Calculated properties

1. monoclinic K$_3$NaCu$_2$P$_2$ [Pm, no. 6]: DFT (r2SCAN) nearest-neighbour bond length d(Cu–P) 2.22 Å, nearest-neighbour bond length d(Na–P) 3.07 Å, nearest-neighbour bond length d(K–P) 3.22 Å, NN K–K separation 3.25 Å, nearest-neighbour bond length d(K–Na) 3.26 Å
2. trigonal Cs$_2$PtTeO$_6$ [P$\bar{3}$m1, no. 164]: DFT (r2SCAN) nearest-neighbour bond length d(Te–O) 1.96 Å, nearest-neighbour bond length d(Pt–O) 2.04 Å, nearest-neighbour bond length d(Cs–O) 3.26 Å
3. monoclinic Na$_3$NdEr$_2$Te$_6$ [C2/m, no. 12]: r²SCAN+rVV10 nearest-neighbour bond length d(Er–Te) 3.06 Å, nearest-neighbour bond length d(Na–Te) 3.15 Å, nearest-neighbour bond length d(Nd–Te) 3.15 Å
4. monoclinic MgNb$_3$O$_8$ [Cm, no. 8]: DFT (r2SCAN) nearest-neighbour bond length d(Nb–O) 1.76 Å, nearest-neighbour bond length d(Mg–O) 1.97 Å
5. WCrFe [Imma]: DFT (r2SCAN) NN Cr–Cr separation 2.31 Å, nearest-neighbour bond length d(Cr–Fe) 2.38 Å, nearest-neighbour bond length d(W–Fe) 2.75 Å
6. orthorhombic HfSe$_5$ [Cmcm, no. 63]: r²SCAN+rVV10 NN Se–Se separation 2.38 Å, nearest-neighbour bond length d(Hf–Se) 2.71 Å
7. tetragonal Y$_2$Pd$_9$Te [P4/mmm, no. 123]: DFT (r2SCAN) NN Pd–Pd separation 2.86 Å, nearest-neighbour bond length d(Pd–Te) 2.86 Å, nearest-neighbour bond length d(Y–Pd) 2.88 Å
8. tetragonal NbIr$_8$ [I4/mmm, no. 139]: DFT (r2SCAN) NN Ir–Ir separation 2.71 Å, nearest-neighbour bond length d(Nb–Ir) 2.72 Å
9. orthorhombic CeAm$_3$As$_4$ [Cmmm, no. 65]: r²SCAN+rVV10 nearest-neighbour bond length d(Ce–As) 2.94 Å, nearest-neighbour bond length d(Am–As) 2.96 Å
10. rhombohedral Tm$_6$UO$_{12}$ [R$\bar{3}$, no. 148]: DFT (r2SCAN) nearest-neighbour bond length d(U–O) 2.08 Å, nearest-neighbour bond length d(Tm–O) 2.17 Å
11. rhombohedral CsRbAuBr [R3m, no. 160]: r²SCAN+rVV10 nearest-neighbour bond length d(Rb–Br) 3.42 Å, nearest-neighbour bond length d(Rb–Au) 3.46 Å, nearest-neighbour bond length d(Cs–Au) 3.56 Å
12. monoclinic Pb$_6$LaO$_7$Cl [C2/m, no. 12]: r²SCAN+rVV10 nearest-neighbour bond length d(Pb–O) 2.16 Å, nearest-neighbour bond length d(La–O) 2.52 Å, nearest-neighbour bond length d(Pb–Cl) 3.15 Å